Calculated properties

Calculations on the point defect Mg_Y in rhombohedral Y6TeO12 (space group R-3, No. 148) (at the allowed chemical potentials that minimize its formation energy) with r2SCAN with HSE06 band edges yield a formation energy (E_F = E_g/2) of 0.90 eV.
Calculations on (NH3OH)2SiF6·2H2O (space group C2/c) with r2SCAN+rVV10 yield an electron DOS effective mass of 1.4 m_e, an effective density of states at the conduction band edge at room temperature of 4e+19 per cm³, a gap to the next-higher conduction band of 0.32 eV, an effective mass of a hole (m*_h) of 17 m_e, a valence band DOS mass of 20 m_e and an effective valence band density of states (300 K) of 2.2e+21 per cm³.
Calculations on triclinic C16H19BrO3 (space group P-1, No. 2) with DFT-HSE06 yield a calculated band gap E_g of 4.48 eV.
With DFT-r2SCAN, we obtain for 4M-yttrium fluoroselenide an electron band mass of 1.00 m_e.